Calculated properties

formula & symmetry & system & theory & calculated bandgap energy [eV] & experiment \\
\hline
PtSnS$_{3}$ & Pnma & - & HSE06 & 0.3 & - \\
CaAgBr$_{4}$ & P2$_{1}$/c & - & HSE06 & 1.2 & - \\
rock-salt lutetium(III) nitride & - & - & OFR2 & 0.0 & band gap = 1.55 eV (rock-salt) \\
Sc$_{4}$GeBr$_{6}$ & Pbam & - & HSE06 & 0.0 & - \\
YZr$_{5}$N$_{6}$ & C2/m & - & r²SCAN & 0.0 & - \\
Rh$_{2}$AgGe & Fm$\bar{3}$m & - & HISS+SOC & 0.0 & - \\
SrCu$_{9}$Sn$_{4}$ & I4/mcm & - & r²SCAN & 0.0 & - \\
Hf2IrRh & Fm-3m & - & HSE06 & 0.0 & - \\
Y3RhGe2 & Pnma & - & r²SCAN & 0.0 & - \\
SrRhGa & P4/nmm & +1.5% biaxial strain in the (001) plane & AM05 & 0.0 & - \\